Calculated properties

Compound; Symmetry; Functional; Intraband plasma frequency ωp (isotropic average) [eV]; ħω_p,ab [eV]; Intraband plasma frequency ωp (E ∥ c) [eV]; Orientation-averaged ρλ product [10⁻¹⁶ Ω m²]; Basal-plane ρλ [10⁻¹⁶ Ω m²]; ρ × λ parallel to the c axis [10⁻¹⁶ Ω m²]
Ca2MgSnN; P4/mmm; DFT-r2SCAN; 3.389; 2.178; 4.997; 26.06; 47.34; 13.72